crystal, symmetry, theory, result, observed
Ca3AgHf3F20, No. 176, r2SCAN shifted to the HSE06 gap, "long-wavelength limit of the optical refractive index n∞ 1.59; electronic dielectric constant 2.53; index of refraction n for 589 nm light 1.72; optical anisotropy Δn in the long-wavelength limit 0.333; birefringence (λ = 589 nm) 0.625; E_onset (direct absorption, α = 1/μm) 2.84 eV", -
KAgFeBr5, No. 15, r2SCAN+U+rVV10 shifted to the HSE06 gap, "long-wavelength limit of the optical refractive index n∞ 2.03; electronic dielectric constant 4.12; index of refraction n for 589 nm light 2.06; optical anisotropy Δn in the long-wavelength limit 0.115; birefringence (λ = 589 nm) 0.254; E_onset (direct absorption, α = 1/μm) 1.72 eV", -
Rb2PbCd2Se4, No. 12, r2SCAN+rVV10 shifted to the HSE06 gap, "long-wavelength limit of the optical refractive index n∞ 2.46; electronic dielectric constant 6.06; index of refraction n for 589 nm light 2.69; optical anisotropy Δn in the long-wavelength limit 0.050; birefringence (λ = 589 nm) 0.055; E_onset (direct absorption, α = 1/μm) 2.62 eV", -
Y2GeS5, No. 14, r2SCAN shifted to the HSE06 gap, long-wavelength limit of the optical refractive index n∞ 2.59; electronic dielectric constant 6.73; index of refraction n for 589 nm light 2.76; optical anisotropy Δn in the long-wavelength limit 0.123; birefringence (λ = 589 nm) 0.154; νd 12, -
MgGaRhO4, No. 91, r2SCAN shifted to the HSE06 gap, long-wavelength limit of the optical refractive index n∞ 2.05; electronic dielectric constant 4.20; index of refraction n for 589 nm light 2.10; optical anisotropy Δn in the long-wavelength limit 0.010; birefringence (λ = 589 nm) 0.014; νd 28, -
Ba8AsP3Cl4, No. 166, r2SCAN+rVV10 shifted to the HSE06 gap, "long-wavelength limit of the optical refractive index n∞ 2.33; electronic dielectric constant 5.44; index of refraction n for 589 nm light 2.67; optical anisotropy Δn in the long-wavelength limit 0.016; birefringence (λ = 589 nm) 0.003; E_onset (direct absorption, α = 1/μm) 1.79 eV", -
CaAuScS3, No. 63, r2SCAN shifted to the HSE06 gap, "long-wavelength limit of the optical refractive index n∞ 2.49; electronic dielectric constant 6.22; index of refraction n for 589 nm light 2.66; optical anisotropy Δn in the long-wavelength limit 0.327; birefringence (λ = 589 nm) 0.399; E_onset (direct absorption, α = 1/μm) 3.15 eV", -
CrTi3(PO4)6, No. 146, r2SCAN shifted to the HSE06 gap, "long-wavelength limit of the optical refractive index n∞ 2.34; electronic dielectric constant 5.49; index of refraction n for 589 nm light 2.50; optical anisotropy Δn in the long-wavelength limit 0.096; birefringence (λ = 589 nm) 0.100; E_onset (direct absorption, α = 1/μm) 1.45 eV", -
CsLi2SbS4, I-42m, r2SCAN+rVV10 shifted to the HSE06 gap, long-wavelength limit of the optical refractive index n∞ 2.07; electronic dielectric constant 4.30; index of refraction n for 589 nm light 2.16; optical anisotropy Δn in the long-wavelength limit 0.008; birefringence (λ = 589 nm) 0.011; νd 16, -
RbPuP2S7, No. 14, r2SCAN shifted to the HSE06 gap, long-wavelength limit of the optical refractive index n∞ 2.07; electronic dielectric constant 4.27; index of refraction n for 589 nm light 2.12; optical anisotropy Δn in the long-wavelength limit 0.079; birefringence (λ = 589 nm) 0.092; νd 26, -
CsCO2N4, No. 2, r2SCAN shifted to the HSE06 gap, "long-wavelength limit of the optical refractive index n∞ 1.87; electronic dielectric constant 3.49; index of refraction n for 589 nm light 2.00; optical anisotropy Δn in the long-wavelength limit 0.706; birefringence (λ = 589 nm) 0.883; E_onset (direct absorption, α = 1/μm) 2.69 eV", -
C5H4AgN2O6Re, No. 14, r2SCAN+rVV10 shifted to the HSE06 gap, long-wavelength limit of the optical refractive index n∞ 1.84; electronic dielectric constant 3.40; index of refraction n for 589 nm light 1.90; optical anisotropy Δn in the long-wavelength limit 0.159; birefringence (λ = 589 nm) 0.177; νd 19, -
C8H7Co2O6P, No. 9, r2SCAN+rVV10 shifted to the HSE06 gap, long-wavelength limit of the optical refractive index n∞ 1.75; electronic dielectric constant 3.06; index of refraction n for 589 nm light 1.78; optical anisotropy Δn in the long-wavelength limit 0.105; birefringence (λ = 589 nm) 0.112; νd 36, -
Ca6AlN5, No. 193, r2SCAN shifted to the HSE06 gap, "long-wavelength limit of the optical refractive index n∞ 2.20; electronic dielectric constant 4.82; index of refraction n for 589 nm light 2.46; optical anisotropy Δn in the long-wavelength limit 0.034; birefringence (λ = 589 nm) 0.165; E_onset (direct absorption, α = 1/μm) 2.11 eV", -
P2Se, No. 8, r2SCAN+rVV10 shifted to the HSE06 gap, "long-wavelength limit of the optical refractive index n∞ 2.82; electronic dielectric constant 7.97; index of refraction n for 589 nm light 3.16; optical anisotropy Δn in the long-wavelength limit 0.553; birefringence (λ = 589 nm) 0.627; E_onset (direct absorption, α = 1/μm) 1.85 eV", -
Cs3LaNb2O8, No. 164, r2SCAN shifted to the HSE06 gap, long-wavelength limit of the optical refractive index n∞ 1.80; electronic dielectric constant 3.24; index of refraction n for 589 nm light 1.83; optical anisotropy Δn in the long-wavelength limit 0.037; birefringence (λ = 589 nm) 0.039; νd 40, -
BaAlSbSe4, P21/m, r2SCAN+rVV10 shifted to the HSE06 gap, "long-wavelength limit of the optical refractive index n∞ 2.61; electronic dielectric constant 6.82; index of refraction n for 589 nm light 2.89; optical anisotropy Δn in the long-wavelength limit 0.030; birefringence (λ = 589 nm) 0.086; E_onset (direct absorption, α = 1/μm) 2.59 eV", -
CsCu(SO4)2, C2/m, r2SCAN shifted to the HSE06 gap, "long-wavelength limit of the optical refractive index n∞ 2.01; electronic dielectric constant 4.05; index of refraction n for 589 nm light 3.02; optical anisotropy Δn in the long-wavelength limit 0.204; birefringence (λ = 589 nm) 1.218; E_onset (direct absorption, α = 1/μm) 2.00 eV", -
elpasolite K2LiAlF6, -, r2SCAN shifted to the HSE06 gap, "long-wavelength limit of the optical refractive index n∞ 1.42; electronic dielectric constant 2.00; index of refraction n for 589 nm light 1.42; νd 140; E_onset (direct absorption, α = 1/μm) 10.62 eV; computed energy difference ΔE (absorption onset minus band gap) 0.41 eV", "K2LiAlF6 (phase not stated): refractive index 1.39 (at 589 nm, least principal value)"
MgHgS2, I-42d, r2SCAN shifted to the HSE06 gap, "long-wavelength limit of the optical refractive index n∞ 2.32; electronic dielectric constant 5.38; index of refraction n for 589 nm light 2.53; optical anisotropy Δn in the long-wavelength limit 0.016; birefringence (λ = 589 nm) 0.007; E_onset (direct absorption, α = 1/μm) 2.32 eV", -
KAcTiS4, No. 11, r2SCAN+rVV10 shifted to the HSE06 gap, long-wavelength limit of the optical refractive index n∞ 2.24; electronic dielectric constant 5.03; index of refraction n for 589 nm light 2.37; optical anisotropy Δn in the long-wavelength limit 0.122; birefringence (λ = 589 nm) 0.151; νd 12, -
Rb2Tm2ZrS6, No. 12, r2SCAN+rVV10 shifted to the HSE06 gap, long-wavelength limit of the optical refractive index n∞ 2.23; electronic dielectric constant 4.98; index of refraction n for 589 nm light 2.37; optical anisotropy Δn in the long-wavelength limit 0.161; birefringence (λ = 589 nm) 0.221; νd 11, -
Tl4SrZn3F12, No. 229, r2SCAN shifted to the HSE06 gap, "long-wavelength limit of the optical refractive index n∞ 1.77; electronic dielectric constant 3.13; index of refraction n for 589 nm light 1.80; νd 35; E_onset (direct absorption, α = 1/μm) 5.38 eV; computed energy difference ΔE (absorption onset minus band gap) 0.11 eV", -
CsKThBr6, P-31c, r2SCAN+rVV10 shifted to the HSE06 gap, long-wavelength limit of the optical refractive index n∞ 1.66; electronic dielectric constant 2.75; index of refraction n for 589 nm light 1.69; optical anisotropy Δn in the long-wavelength limit 0.007; birefringence (λ = 589 nm) 0.007; νd 34, -